According to r²SCAN+rVV10, PuInKCl₅ (space group P1̄) has an energy above hull of 70 meV/atom, a cohesive energy of 3.77 eV/atom, a density of 3.85 g/cm³ and a formation energy with spin-orbit coupling of -2.028 eV/atom.
At the r2SCAN meta-GGA level, AlGaIn₂Sb₄ (space group Amm2) (under biaxial strain of -0.5% in the (001) plane) shows a lowest optical phonon at the zone centre (negative if imaginary) of 34.43 cm⁻¹.
At the r²SCAN+rVV10 level, Rh₃SbTe₅ (space group Pm) shows a density of 8.41 g/cm³, an energy above competing phases of 5 meV/atom, a cohesive energy of 4.15 eV/atom and a states at Fermi level of 0.18 per eV per atom.
According to r²SCAN and r²SCAN+rVV10, Au₂SrGeSe₄ (space group I222) has a largest Pockels coefficient of 5.42 pm/V, a largest n3r of 98.3 pm/V and a largest n3r over the permittivity along the field of 6.06 pm/V.
According to r2SCAN meta-GGA, interstitial W (Wᵢ) diffusion in zircon-type ZrSiO₄ (+6 charge state) has a migration barrier (along [0 0 1]) of 1.42 eV and a upper bound on the migration barrier (in all three dimensions) of 2.07 eV.
At the r2SCAN meta-GGA level, Zn₃Ti₂Sc₃ (space group Immm) shows a states at the Fermi level per eV per atom of its element (Sc 3d) of 1.06, a states at the Fermi level per eV per atom of its element (Ti 3d) of 1.03 and a states at the Fermi level per eV per atom of its element (Zn 3d) of 0.018.
At the r²SCAN+rVV10 and r²SCAN level, ordered Hg₀.₅Cd₀.₅Te (space group Cm) shows an elastic constant (C11) of 68.3 GPa, an elastic constant (C12) of 28.6 GPa, an elastic constant (C13) of 32.7 GPa, an elastic constant (C22) of 65.3 GPa, an elastic constant (C23) of 35.9 GPa and an elastic constant (C33) of 60.4 GPa.
According to r2SCAN meta-GGA, BiAl₂Au₂ (space group I4/mmm) has an energy of formation of -0.22 eV per atom.
At the r²SCAN with HSE06 band edges level, a S monovacancy in 8H-ZnS (Wyckoff position 2b at (1/3, 2/3, 0.47), growth conditions that minimize the defect formation energy) (remark: further charges may be stable) shows a formation energy with Fermi level in mid gap of 2.01 eV.
According to r2SCAN meta-GGA, monoclinic NdAl₃B₄O₁₂ (space group C2/c) (600 K) has a median free path (heat carriers) of 7.4 nm, a median speed (heat carriers) of 3.0 km/s and a median lifetime (heat carriers) of 2.6 ps.
At the r²SCAN+U level, Mn2ScO4 (space group Imma) shows a hole mass (along c) of 2.2 m_e, a hole mass (along b) of 4.8 m_e and a hole mass (along a) of 5.8 m_e.
At the r2SCAN meta-GGA level, Sc2HfZn8 (space group C2/m) shows a permittivity at 633 nm (ε1) of -0.41 and a permittivity at 633 nm (ε2) of 21.